First-principles data

According to r2SCAN+rVV10, Cl2Cs4FH (space group P2/m) has an energy above the ground-state hull of 39 meV atom⁻¹, a cohesion energy of 3.06 eV/atom and a ρ_calc of 3.77 g cm⁻³. According to HSE06, CsNi2S3 (space group P-3m1) has a computed direct band gap of 1.54 eV and a computed band gap with SOC of 1.30 eV.